Calculated properties

crystal  space group  functional  remark  E<sub>f</sub> [eV/atom]  expt.
LaMoGa  Pmma, #51  r2SCAN meta-GGA  -  -0.4  -
ordered In<sub>0.5</sub>Ga<sub>0.5</sub>As<sub>0.5</sub>Sb<sub>0.5</sub>  I2<sub>1</sub>2<sub>1</sub>2<sub>1</sub>, #24  HSE06 hybrid DFT  doubtful: it includes the strain energy of another functional's geometry  -0.3  -
InAgSn<sub>8</sub>  C222, #21  r2SCAN meta-GGA  -  0.2  -
ordered ZrSe<sub>0.5</sub>S<sub>0.5</sub>  Imma, #74  HSE06 hybrid DFT  -  -1.5  -
YTi<sub>5</sub>Al<sub>4</sub>  P4/mmm, #123  DFT-LDA  doubtful: it includes the strain energy of another functional's geometry  -0.2  -
ordered Hf<sub>0.2</sub>Ti<sub>0.8</sub>C  I4/mmm, #139  PET-MAD-S 1.6 (machine-learned potential)  -  -1.0  -
ZrAsP  P4/nmm, #129  r2SCAN meta-GGA  -  -1.0  -
Mg2InGa2  P4/mbm  r2SCAN meta-GGA  -  -0.1  -
NaTl<sub>7</sub>Sn<sub>8</sub>P<sub>8</sub>S<sub>32</sub>  P1, #1  HSEsol  -  -0.5  -
TaWMo<sub>6</sub>  P4/mmm, #123  r2SCAN meta-GGA  -  -0.1  -
Al<sub>5</sub>N<sub>2</sub>SbP<sub>2</sub>  Cm, #8  DFT (PBEsol)  -  -0.6  -
PbHfV2O8  I-4  r2SCAN+U  -  -2.5  -
ZrCu<sub>3</sub>Si<sub>2</sub>  C2/m, #12  r2SCAN meta-GGA  -  -0.4  -
alpha-SnSe  Pnma, #62  r2SCAN+rVV10  -  -0.5  formation enthalpy = -91 kJ/mol
Li<sub>8</sub>Ga  I4/mmm, #139  DFT-LDA  -  -0.1  -
Fe4TiSi3  P4/mmm  DFT (PBEsol)  -  -0.7  -
hexagonal Pd2Ge  P-62m  BEEF-vdW  -  -0.5  -
SmTlTe2  R-3m  rMS-RPBEl  doubtful: it includes the strain energy of another functional's geometry  -1.0  -
CaMgPuO<sub>6</sub>  P-31c, #163  r2SCAN meta-GGA  -  -2.5  -
LiAcBiH  P3m1, #156  r2SCAN meta-GGA  -  -0.9  -
K<sub>3</sub>Ac<sub>3</sub>ZrS<sub>8</sub>  R-3m, #166  r2SCAN+rVV10  -  -2.1  -
RhCo<sub>6</sub>Al  P-6m2, #187  PET-OMat-S (machine-learned potential)  -  -0.1  -
Sr<sub>2</sub>FeTaO<sub>6</sub>  P2<sub>1</sub>/c, #14  r2SCAN+U  -  -3.0  -
In<sub>4</sub>N<sub>3</sub>P  Cm, #8  HSE06 hybrid DFT  doubtful: it includes the strain energy of another functional's geometry  0.1  -